Calculated properties

CaAlGe (P-6m2) by r²SCAN -> cell volume per atom 22.7 Å^3/atom
Mo2Zr2S5Te3 (P3m1) by GGA-PBEsol -> near-Fermi-level density of states (DOS, window half-width ≈ 0.4 eV) 0.420 states/eV per atom